With r²SCAN, we obtain for InAg5Sc6 in Cmmm an unscreened plasma frequency of 3.67 eV, a root-mean-square Fermi velocity of 4.02 ×10⁵ m/s, a product of resistivity and mean free path of 15.5 ×10⁻¹⁶ Ω m², a minimum plasma frequency of 3.52 eV, a maximum Drude plasma frequency of 3.79 eV and a ρλ product along the best axis of 14.5 ×10⁻¹⁶ Ω m².
Calculations on PdIrRhTa in Pmmm with r²SCAN yield an unscreened plasma frequency of 4.67 eV, a root-mean-square Fermi velocity of 4.06 ×10⁵ m/s, a product of resistivity and mean free path of 10.6 ×10⁻¹⁶ Ω m², a minimum plasma frequency of 4.39 eV, a maximum Drude plasma frequency of 4.89 eV and a ρλ product along the best axis of 9.10 ×10⁻¹⁶ Ω m².